DFT results

- Sr4Zr4O11 (space group P1): r2SCAN (remark: without LO-TO splitting) top optical phonon 781 cm⁻¹
- LiNbOsSi (space group F-43m): SCAN energy of formation -0.60 eV per atom
- alpha-CaF2, chlorine substituting for fluorine: r2SCAN with HSE06 band edges zero phonon line (electron capture at charge +1) 7.79 eV, relaxation energy (electron capture at charge +1) 2.10 eV, mean phonon energy (electron capture at charge +1) 44 meV, lower bound on the Huang Rhys factor (electron capture at charge +1) 48.0, classical barrier to nonradiative capture (electron capture at charge +1) 3.87 eV, emission peak if radiative (electron capture at charge +1) 5.70 eV
- Zr4GeP (space group P4/mcc), (100)-oriented surface, outermost layer half a layer of P, subsurface Zr: r2SCAN work function 3.85 eV
- Ca2SiO4 (space group C2/c): PBEsol energy relative to the Pnma structure 50.81 meV/atom
- YScCu2 (space group P4/mmm): HSE06 volume 19.2 Å³ per atom
- SrRhAs (space group I41md): r2SCAN mean Bader basin volume (Sr) 18.4 Å³, mean Bader basin volume (Rh) 24.5 Å³, mean Bader basin volume (As) 25.1 Å³
- Sn2(SO4)F2·H2O (space group P21/c): r2SCAN+rVV10 mean Bader basin volume (Sn) 22.7 Å³, mean Bader basin volume (H) 1.4 Å³, mean Bader basin volume (S) 3.5 Å³, mean Bader basin volume (O) 15.6 Å³, mean Bader basin volume (F) 13.1 Å³
- Ca4Bi6O13 (space group Amm2): r2SCAN elastic constant (C44) 32.7 GPa, elastic constant (C55) 30.0 GPa, elastic constant (C66) 14.3 GPa
- Ba3MgIrO6 (space group R-3c): r2SCAN field gradient Vzz (Ba) 12.0 ×10²¹ V/m², field gradient's asymmetry (Ba) 0.20, quadrupole coupling size (Ba) 68.7 MHz, highest NQR line (Ba) 34.5 MHz, field gradient Vzz (Mg) -1.72 ×10²¹ V/m², field gradient's asymmetry (Mg) 0.11
- Mg3SnN (space group Pm-3m): r2SCAN calculated band gap 0.00 eV
- ZnAlPSe (space group R3m): r2SCAN elastic constant (C11) 140 GPa, elastic constant (C12) 50.0 GPa, elastic constant (C13) 41.2 GPa, elastic constant (C33) 152 GPa, elastic constant (C44) 35.6 GPa, elastic constant (C14) -12.7 GPa
- Rb2NaBiBr6 (space group P21/c): r2SCAN+rVV10 electron density of states mass 0.89 m_e, effective density of conduction states at 300 K 2.1e+19 per cm³, distance to the next conduction band 0.03 eV, hole mass 7.5 m_e, hole density of states mass 7.2 m_e, effective density of valence states at 300 K 4.9e+20 per cm³
- CaIn5 (space group Cmmm): r2SCAN elastic constant (C11) 49.7 GPa, elastic constant (C12) 33.3 GPa, elastic constant (C13) 40.8 GPa, elastic constant (C22) 62.7 GPa, elastic constant (C23) 34.5 GPa, elastic constant (C33) 47.7 GPa
- Er4PdGa12 (space group Im-3m): r2SCAN states at the Fermi level per eV per atom of its element (Er 5d) 0.20, states at the Fermi level per eV per atom of its element (Pd 4d) 0.072, states at the Fermi level per eV per atom of its element (Ga 4s) 0.048, states at the Fermi level per eV per atom of its element (Ga 4p) 0.11
- Ta4CuGaC2 (space group P-6m2): r2SCAN permittivity at 633 nm (ε1) -1.8, permittivity at 633 nm (ε2) 21
- NaTi2O2(AsO4) (space group C2/c): r2SCAN energy of formation -2.58 eV per atom
- C6H6LaNO8S (space group P-1): r2SCAN+rVV10 elastic constant (C11) 79.9 GPa, elastic constant (C12) 17.0 GPa, elastic constant (C13) 18.4 GPa, elastic constant (C22) 83.3 GPa, elastic constant (C23) 21.0 GPa, elastic constant (C33) 104 GPa
- La3RuN5 (space group P4/ncc), gap: HSE06: Meep, on r2SCAN+rVV10 mask's difference in best focus between two pitches 6.2 nm, contrast of the mask's dense lines 98.5 %
- Ag3InF7 (space group Cm): r2SCAN elastic constant (C44) 9.1 GPa, elastic constant (C55) 18.3 GPa, elastic constant (C66) 23.2 GPa, elastic constant (C15) -15.5 GPa, elastic constant (C25) -3.5 GPa, elastic constant (C35) -17.4 GPa
- Ge2S3 (space group Pnma), at 600 K: r2SCAN+rVV10 cubic forces at classical thermal displacements percent of harmonic 22, four phonon percent of heat carrying phonons scattering 12, tunnelling percent of conductivity 15
- ordered In0.5Ga0.5N (space group P3m1), [0001] axis strained uniaxially by -1%: PBEsol lowest optical phonon at the zone centre (negative if imaginary) 105.3 cm⁻¹
- SrMg2InSn (space group Fmm2): rMS-RPBEl volume 28.7 Å³ per atom
- MgYRh2Ge2 (space group P-3m1): MACE-MPA-0 (machine-learned potential) energy of formation -0.79 eV per atom
- GeSiSe3 (space group P-31m): r2SCAN+rVV10 mean on site force constant (Ge) 72 N/m, mean on site force constant (Si) 243 N/m, mean on site force constant (Se) 109 N/m
- TiCu5 (space group F-43m): linear response in r2SCAN electron-phonon coupling λ 0.81
- Zr3Ta2Si3O (space group P63/mcm): r2SCAN calculated band gap 0.00 eV
- GaAl5As4Sb2 (space group P3m1), strained +1.8% in shear between [0001] and [1-100]: r2SCAN energy relative to the unstrained cell 0.796 meV/atom, shear stress 0.565 GPa
- Al7N3P3As (space group Imm2), keeping the Ga7N3P3As lattice: SOGGA density of states within about 0.4 eV of the Fermi level 0.051 states/eV per atom
- Hf3Pd (space group P4/mmm): HSE12s bulk modulus 121 GPa
- Tl3PrNd2Se6 (space group C2/m): r2SCAN+rVV10 shifted to the HSE06 gap refractive index at long wavelengths 2.74, electronic permittivity 7.48, refractive index at 589 nm 3.01, birefringence at long wavelengths 0.033, birefringence at 589 nm 0.043, onset of direct absorption at 1 per μm 2.60 eV
- Bi2Cu2ZrO4S2 (space group I4/mmm): r2SCAN mean electron mass 0.30 electron masses